CsCu4MgCoF18 [Pmmm] / r²SCAN+U / magnetic moment: 0.00 μB per formula unit
TlSe [I4/mcm] / HSE06+D3 / magnetic moment: 0.00 μB per formula unit
CoGaSe3 [P-3m1] / r²SCAN+rVV10 / total magnetic moment: 0.00 μB/formula unit
CaNiRh [P4122] / r²SCAN / total spin moment: 0.00 μB per formula unit
BaVF6 [R-3m] / PBEsol+U (remark: another spin order may be lower) / total magnetic moment per formula unit: 1.00 μB
Ba2Nd2Cd2H [P-4m2] / r²SCAN+rVV10 (remark: 4f moments left out) / magnetic moment: 0.00 μB/formula unit
Fe2Ni3Au [P4/mmm] / MS-PBEl (remark: another spin order may be lower) / magnetic moment: 7.70 μB per formula unit
Cr4Sb2O9 [Pbam] / PBE+U (remark: another spin order may be lower) / total magnetic moment per formula unit: 12.0 μB